Calculated properties

At the r2SCAN+rVV10 level, AsLaSc (P4/nmm) shows a magnetisation μ0M of 0.15 T and a spin polarization at EF of 55 %.
According to r2SCAN+rVV10, Ba2CrSe4 (Pnma) has a magnetisation μ0M of 0.11 T.
At the r2SCAN meta-GGA level, V3NiRu4 (I4/mmm) shows a magnetisation μ0M of 0.065 T and a spin polarization at EF of -70 %.
According to r2SCAN meta-GGA, FeGa5 (I4/mcm) has a magnetisation μ0M of 0.20 T and a spin polarization at EF of -36 %.
According to r2SCAN meta-GGA, AlBaZn (P-6m2) has a magnetisation μ0M of 0.022 T and a spin polarization at EF of -38 %.
At the r2SCAN meta-GGA level, FeMo2Nb3 (Cmmm) shows a magnetisation μ0M of 0.16 T and a spin polarization at EF of 6 %.
At the r2SCAN meta-GGA level, As3In3Y10 (P-62m) shows a magnetisation μ0M of 0.043 T and a spin polarization at EF of -14 %.
At the r2SCAN meta-GGA level, Cu4F7Tl (Immm) shows a magnetisation μ0M of 0.15 T and a spin polarization at EF of -100 %.
According to r2SCAN+rVV10, Ba6RhN2 (C2/m) has a magnetisation μ0M of 0.017 T and a spin polarization at EF of 18 %.
According to r2SCAN meta-GGA, Al2IrV (Fm-3m) has a magnetisation μ0M of 0.59 T and a spin polarization at EF of 38 %.
At the r2SCAN meta-GGA level, C15 Co2Pu (Fd-3m) shows a magnetisation μ0M of 0.77 T.
At the r2SCAN meta-GGA level, ordered FeTe1.5S0.5 (Pm) shows a magnetisation μ0M of 0.019 T and a spin polarization at EF of 3 %.
According to r2SCAN meta-GGA, Al3Mg2MnS8 (R-3m) has a magnetisation μ0M of 0.18 T and a spin polarization at EF of 100 %.
At the r2SCAN meta-GGA level, TiVC (P3m1) shows a magnetisation μ0M of 0.22 T and a spin polarization at EF of -34 %.
Measurements on Fe2O3 (γ (maghemite)) find a saturation magnetisation of 0.503 T (0 K). According to r2SCAN+U, iron sesquioxide (Fe2O3) (C2/m) has a magnetisation μ0M of 0.00 T and a FM stabilisation energy against the most favourable competing order of -103 meV per magnetic atom.
At the r2SCAN meta-GGA level, YTa2Co9 (R-3m) shows a magnetisation μ0M of 1.02 T and a spin polarization at EF of -45 %.
According to r2SCAN meta-GGA, Y2Fe12Co5 (R-3m) has a magnetisation μ0M of 1.80 T and a spin polarization at EF of -57 %.
According to r2SCAN meta-GGA, ordered Ti3In0.5Ga0.5 (P-6m2) has a magnetisation μ0M of 0.002 T and a spin polarization at EF of 2 %.
According to r2SCAN meta-GGA, KNa2RhF8 (P2/m) has a magnetisation μ0M of 0.041 T and a spin polarization at EF of -79 %.
According to r2SCAN meta-GGA, Na2Se4TiU (P2/m) has a magnetisation μ0M of 0.24 T.
At the r2SCAN meta-GGA level, SrCo4Sb12 (Im-3) shows a magnetisation μ0M of 0.060 T and a spin polarization at EF of 98 %.
At the r2SCAN+U level, Fe2NbO9Sr3 (P-3m1) shows a magnetisation μ0M of 0.57 T and a spin polarization at EF of 100 %.
At the r2SCAN meta-GGA level, CaCl2EuH2 (P4mm) shows a magnetisation μ0M of 0.77 T.
According to r2SCAN+U, Br3CeK (C2/m) has a magnetisation μ0M of 0.13 T.
At the r2SCAN meta-GGA level, AsN2U2 (P-3m1) shows a magnetisation μ0M of 0.40 T and a spin polarization at EF of 100 %.
According to r2SCAN meta-GGA, Co15Cr2Y2 (R-3m) has a magnetisation μ0M of 1.12 T and a spin polarization at EF of -49 %.
According to r2SCAN+U, Br8Li2PbPu (P-1) has a magnetisation μ0M of 0.12 T.
According to r2SCAN meta-GGA, CrCs2O12Pu3 (R-3m) has a magnetisation μ0M of 0.31 T.
According to r2SCAN meta-GGA, ScZrP (Pnma) has a magnetisation μ0M of 0.029 T and a spin polarization at EF of 30 %.
At the r2SCAN meta-GGA level, CoMnSi2Y2 (P-4m2) shows a magnetisation μ0M of 0.27 T and a spin polarization at EF of -58 %.
According to r2SCAN meta-GGA, GaRh2Zr (Fm-3m) has a magnetisation μ0M of 0.056 T and a spin polarization at EF of 23 %.
At the r2SCAN meta-GGA level, Cr2V2W (Cmcm) shows a magnetisation μ0M of 0.085 T and a spin polarization at EF of -25 %.